lutetium/InAlP$_{2}$ (001) by r2SCAN with HSE06 band edges (remark: this method failed a lab check: a barrier's change between two contacts on one III–V crystal; this method failed a lab check: a barrier's change between two nitrides or other such compounds on Si or Ge) → Φ$_{Bn}$ 0.80 eV, Φ$_{Bp}$ 1.43 eV
thallium (0001)/Ca-terminated calcium zirconate (010) stack by r2SCAN+rVV10 with HSE06 band edges → Φ$_{Bn}$ 2.20 eV
cubic Laves phase NdPt$_{2}$ (100)/orthorhombic strontium stannate (101), fit 3 by r2SCAN+rVV10 with HSE06 band edges (remark: this method failed a lab check: a barrier's change between two metals on one substrate; 4f levels left out) → Φ$_{Bn}$ 0.0396 eV, Φ$_{Bp}$ 3.53 eV
ruthenium dioxide/AlGaAs$_{2}$ (001) by r2SCAN with HSE06 band edges (remark: this method failed a lab check: a barrier's change between two contacts on one III–V crystal; this method failed a lab check: a barrier's change between two nitrides or other such compounds on Si or Ge) → Φ$_{Bn}$ 1.00 eV, Φ$_{Bp}$ 0.74 eV
nitinol/diamond (100) by r2SCAN with HSE06 band edges (remark: this method failed its lab check) → Φ$_{Bn}$ 3.92 eV, Φ$_{Bp}$ 1.38 eV
P-6m2 MoP(0001) on Fm-3m Li2O(111) by r2SCAN+rVV10 with HSE06 band edges (remark: this method failed a lab check: a barrier's change between two metals on one substrate) → Φ$_{Bn}$ 2.26 eV, Φ$_{Bp}$ 4.40 eV
SiGe/a-P$_{2}$O$_{5}$ interface by r2SCAN with hybrid band edges (remark: a learned potential made the glass; this method failed its lab check) → electron injection barrier 3.925 eV, hole injection barrier 4.102 eV
TiC contact, (111) face, on the (000$\bar{1}$) face of 4H-SiC, with tungsten on titanium sites at the interface, 3.05·10¹⁴ at./cm² by r²SCAN (remark: the cell has a built-in field; an idealized interface; this method failed its lab check on Si and Ge) → n-type Schottky barrier height 0.54 eV, barrier height for hole injection from the contact 2.06 eV
Cu3Se2 on Si(001) by r2SCAN with HSE06 band edges (remark: this method failed its lab check) → Φ$_{Bn}$ 0.70 eV, Φ$_{Bp}$ 0.42 eV
amorphous ErLaO3 on Si by r2SCAN with hybrid band edges (remark: a learned potential made the glass; this method failed its lab check; 4f levels left out) → electron injection barrier 1.56 eV, hole injection barrier 2.596 eV
TaB2 on AlGaSb2(001) by r2SCAN with HSE06 band edges (remark: this method failed a lab check: a barrier's change between two contacts on one III–V crystal; this method failed a lab check: a barrier's change between two nitrides or other such compounds on Si or Ge) → Φ$_{Bn}$ 0.55 eV, Φ$_{Bp}$ 0.30 eV
yttrium (0001)/strontium fluoride (111) stack by r2SCAN+rVV10 with HSE06 band edges → Φ$_{Bn}$ 1.58 eV
monoclinic Nb$_{2}$Se (100)/cubic zinc sulfide (110) by r2SCAN+rVV10 with HSE06 band edges (remark: this method failed a lab check: a barrier's change between two metals on one substrate) → Φ$_{Bn}$ 1.40 eV, Φ$_{Bp}$ 2.00 eV
P4/mmm SrNb4O6(001) on P63/mmc BaAgP(10-10) by r2SCAN+rVV10 with HSE06 band edges (remark: this method failed a lab check: a barrier's change between two metals on one substrate) → Φ$_{Bn}$ 0.101 eV, Φ$_{Bp}$ 0.634 eV
La impurity at the Ni site of the NiGe(101)/Ge(111) heterointerface, 1.79·10¹⁴ at./cm² by r²SCAN (remark: another sort of site lies lower; a lone dopant may differ; an idealized interface; this method failed its lab check) → n-type Schottky barrier height 0.28 eV, barrier height for hole injection from the contact 0.08 eV
strontium/aluminum arsenide (001) by r2SCAN with HSE06 band edges (remark: this method failed a lab check: a barrier's change between two contacts on one III–V crystal; this method failed a lab check: a barrier's change between two nitrides or other such compounds on Si or Ge) → Φ$_{Bn}$ 0.53 eV, Φ$_{Bp}$ 1.46 eV